DFT results

| Crystal | Symmetry | Functional | Result |
|---|---|---|---|
| SrTlVO₄ | P2₁2₁2₁ | PBE+U | cell volume V 465.9 Å³; number of atoms in the cell 28; volume per atom 16.64 Å³ |
| petzite Ag₃AuTe₂ | - | r2SCAN+rVV10 | cell volume V (48 atoms) 1114 Å³; volume per atom 23.20 Å³ |
| magnesium indium selenide (MgIn₂Se₄) | Fd3̄m | PET-OMAD-S (machine-learned potential) | unit cell volume 1441 Å³; number of formula units Z 8; volume per atom 25.72 Å³ |
| Ba3Sr2Al9 | R3m | GGA-PBE | cell volume V (hexagonal axes) 1139 Å³; number of formula units Z 3; volume per atom 27.11 Å³ |